Calculated properties

Task: estimate the HSE06+SOC result for electrons in ordered BeGeAs0.5P1.5 in #5.
Answer: maximum PF/τ at 300 K with a Seebeck coefficient of at least 100 μV/K in magnitude 5.6 ×10¹⁰ W/(m K² s) and maximum PF/τ at 600 K with a Seebeck coefficient of at least 100 μV/K in magnitude 25 ×10¹⁰ W/(m K² s)

Task: estimate the HSE06+SOC result for holes in high-temperature LaBO3.
Answer: maximum PF/τ at 300 K 7.0 ×10¹⁰ W/(m K² s), maximum PF/τ at 600 K 18 ×10¹⁰ W/(m K² s) and maximum PF/τ at 900 K 29 ×10¹⁰ W/(m K² s)